Task: estimate the Stillinger-Weber (force field) result for orthorhombic Cd₅S₃Te₂ [Imm2, orthorhombic].
Answer: conventional cell volume 563.8 Å³, number of formula units Z 2 and volume per atom 28.19 Å³

Q: What does DFT (PBEsol) give for cubic AgAl₃ [Pm3̄m, cubic]?
A: The unit cell volume (Z = 1) is 65.81 Å³.

Task: estimate the r2SCAN meta-GGA result for monoclinic Gd₂Be₂O₅ [C2/c, monoclinic].
Answer: volume of the conventional unit cell (Z = 4) 377.6 Å³

Task: estimate the r2SCAN meta-GGA result for rhombohedral Na₃CuSe₂ [R3̄c, rhombohedral].
Answer: volume of the conventional unit cell (hexagonal axes) 896.0 Å³ and number of formula units Z 6

Task: estimate the HSE06+D3 result for monoclinic LiYBr₄ [P2/m, monoclinic].
Answer: unit cell volume 182.5 Å³ and number of formula units Z 1

Q: What does r²SCAN+rVV10 give for rhombohedral InGe₆Te₈ [R3̄, rhombohedral]?
A: The unit-cell volume (hexagonal axes) is 1371 Å³ and the number of formula units Z is 3.

Task: estimate the DFT (PBEsol) result for tetragonal MgYAu₂ [P4/mmm, tetragonal].
Answer: volume of the conventional unit cell 79.67 Å³ and number of atoms in the cell 4

Task: estimate the r²SCAN+rVV10 result for USbAs [I4/mmm].
Answer: cell volume V 296.3 Å³ and number of atoms in the cell 12

Q: What does DFT (PBEsol) give for hexagonal HfTaN₂ [P6̄m2, hexagonal]?
A: The unit-cell volume is 43.40 Å³, the number of formula units Z is 1 and the volume per atom is 10.85 Å³.

Q: What does MACE-MPA-0+D3(BJ) (machine-learned potential) give for AgTaO3 [P4/mbm]?
A: The unit cell volume (Z = 2) is 123.7 Å³.

Q: What does r²SCAN+U give for monoclinic NiFe₃O₆ [Cm, monoclinic]?
A: The unit cell volume (20 atoms) is 218.0 Å³.

Task: estimate the DFT (PBEsol) result for monoclinic InAl₂BN₄ [P2/m, monoclinic].
Answer: unit-cell volume 73.48 Å³ and number of formula units Z 1